Simulation summary

crystal & symmetry & theory & result \\
\hline
Na$_{2}$TiWO$_{6}$ & R3 & CHGNet 0.3.0 (machine-learned potential) & unit-cell volume (hexagonal axes, 30 atoms) 351.7 Å³ \\
Li$_{2}$AuSn & F-43m & DFT (r2SCAN) & cell volume 271.8 Å³; number of atoms in the cell 16; volume per atom 16.99 Å³ \\
PtCd$_{2}$Ag$_{2}$ & Cm & hybrid DFT (HSE06) & cell volume V (10 atoms) 179.9 Å³; volume per atom 17.99 Å³ \\
KNa$_{2}$PuI$_{6}$ & R3 & r2SCAN+U & unit-cell volume (hexagonal axes) 1285 Å³; number of atoms in the cell 30 \\
BaBS$_{3}$ & P2$_{1}$/c & DFT (r2SCAN) & unit cell volume (Z = 4) 561.4 Å³ \\
Cd$_{2}$STe & P3m1 & PET-OMAD-S (machine-learned potential) & volume of the unit cell 117.0 Å³; number of formula units Z 1; volume per atom 29.26 Å³ \\
Sb$_{2}$Se$_{2}$Te & R-3m & PBE+D3(BJ) & cell volume (hexagonal axes) 418.0 Å³; number of atoms in the cell 15 \\
As$_{3}$AlN$_{4}$ & R3m & r2SCAN+D3(BJ) & unit cell volume (hexagonal axes) 370.0 Å³; number of atoms in the cell 24 \\
AlSb & F-43m & rVV10 & volume of the unit cell 244.2 Å³; number of formula units Z 4; volume per atom 30.52 Å³ \\
Sc$_{2}$RuIrZn$_{2}$ & Pm & PET-OMat-S (machine-learned potential) & unit cell volume 97.10 Å³; number of atoms in the cell 6 \\
cubic ZnS & - & DFT (PBE) & unit cell volume (Z = 4) 161.4 Å³ \\
CaP & P-62m & r2SCAN+D4 & volume of the conventional unit cell (Z = 6) 287.5 Å³ \\